DFT results

HISS predicts that HfAu3S4 [P-43m] has a unit cell volume (Z = 1) of 217.3 Å³ and a volume per atom of 27.16 Å³.
r²SCAN+rVV10 predicts that BaAg4S3 [R-3m] has a unit-cell volume (hexagonal axes, 24 atoms) of 529.2 Å³ and a volume per atom of 22.05 Å³.
DFT (r2SCAN) predicts that CuScGaTe4 [P222, orthorhombic] has a unit cell volume of 226.6 Å³ and a number of formula units Z of 1.
r²SCAN+rVV10 gives RaCm2Si2S8 [Cc, monoclinic] a cell volume V of 1273 Å³ and a number of atoms in the cell of 52.
PBE+D3 predicts that In4SbAs3 [P-43m, cubic] has a conventional cell volume of 246.9 Å³, a number of atoms in the cell of 8 and a volume per atom of 30.86 Å³.
r²SCAN+D3(BJ) gives Te5Se [C2, monoclinic] a volume of the conventional unit cell (12 atoms) of 397.4 Å³.
PET-MAD-S 1.6 (machine-learned potential) gives Na2HgF5 [P4/mmm, tetragonal] a unit cell volume (Z = 1) of 142.7 Å³.
DFT-LDA gives MnSbTe3 [C2/m] a cell volume of 563.0 Å³, a number of atoms in the cell of 20 and a volume per atom of 28.15 Å³.
DFT (r2SCAN) predicts that PtAs2 [C2/c] has a unit cell volume (Z = 4) of 241.1 Å³.
GFN1-xTB (tight binding) gives 2H-GeC a conventional cell volume of 49.71 Å³, a number of formula units Z of 2 and a volume per atom of 12.43 Å³.
DFT (PBEsol) predicts that Nb2CSb MAX phase has a volume of the unit cell (Z = 2) of 124.2 Å³.
DFT (PBEsol) predicts that CsBaIrH6 [F-43m, cubic] has a cell volume V of 565.7 Å³ and a number of atoms in the cell of 36.
DFT-LDA predicts that Ge2Si [I-4m2, tetragonal] has a unit cell volume of 259.0 Å³ and a number of formula units Z of 4.
DFT (r2SCAN) predicts that BaTc2F11 [I4/mcm, tetragonal] has a cell volume V (Z = 4) of 950.3 Å³.
r²SCAN+rVV10 gives Bi3OTe3 [P63/m, hexagonal] a volume of the conventional unit cell of 453.7 Å³, a number of formula units Z of 2 and a volume per atom of 32.41 Å³.
r²SCAN+rVV10 predicts that FrNa2SbS4 [I-42m, tetragonal] has a cell volume of 480.6 Å³ and a number of atoms in the cell of 16.